Computed values

alpha-tin monosulfide by PET-MAD-S 1.6 (machine-learned potential) → lowest optical phonon frequency at Γ (imaginary shown as negative) 33.62 cm⁻¹
KCeGeSe4 (space group P21) by r²SCAN+rVV10 → elastic constant C11 59.0 GPa, elastic constant C12 14.0 GPa, elastic constant C13 12.2 GPa, elastic constant C22 52.9 GPa, elastic constant C23 10.2 GPa, elastic constant C33 35.9 GPa
Mg₂OS (space group Pmmn) by HSE06 hybrid DFT → computed smallest valence-to-conduction band separation at the same k-point 4.37 eV, computed Eg^SOC 4.36 eV
ordered Hf₀.₅Zr₀.₅O₂ (space group Pc), defect pair of a tantalum dopant on a hafnium site and a hafnium vacancy (Ta_Hf–V_Hf), chemically ordered alloy by PBE0 (remark: Ta_Hf–v_Hf(-4) may not be converged) → ε(3−/4−) − Ev 5.68 eV
Y₂MnB₁₀ (space group Pbam) by r2SCAN meta-GGA → EFG tensor eigenvalue Vzz for Y 1.95 ×10²¹ V/m², η of the EFG at Y 0.64, EFG tensor eigenvalue Vzz for Mn 4.36 ×10²¹ V/m², η of the EFG at Mn 0.32, size of the Mn NMR quadrupolar coupling CQ 34.8 MHz, highest-frequency Mn NQR line 10.2 MHz
SrO₂ (strontium peroxide) (space group C2/c) by r2SCAN meta-GGA → Sr-projected mean phonon frequency 146 cm⁻¹, O-projected mean phonon frequency 359 cm⁻¹
C₅H₅I₃GaN (space group P2₁/c) by r²SCAN+D3(BJ) → computed band gap 3.2 eV
Ca₂Rh₄Ga₃Ge (space group P4̄m2) by r2SCAN meta-GGA → elastic constant C11 166 GPa, elastic constant C12 85.7 GPa, elastic constant C13 98.4 GPa, elastic constant C33 154 GPa, elastic constant C44 27.6 GPa, elastic constant C66 32.0 GPa
Na3OsN2 (space group P21/c) by r2SCAN meta-GGA → V/N 17 Å3/atom
Zn₃WN₄ (space group Pmn2₁), carbon dopant on a nitrogen site (C_N), 4b lattice site, (x, y, z) = (0.24, 0.67, 0.62), host decomposition phases as chemical reservoirs by r²SCAN with HSE06 band edges (remark: further charges may be stable) → defect formation energy E^f for a mid-gap Fermi level 2.08 eV
ordered Hf₀.₅Zr₁.₅Pt (space group P4mm) by r2SCAN meta-GGA → ΔHf -0.8 eV per atom
scheelite LuNbO4 (space group I41/a), W on Nb's site by DD-RSH-CAM (remark: further charges may be stable) → ε(+/0) − Ev 4.37 eV, Ec − ε(+/0) 2.10 eV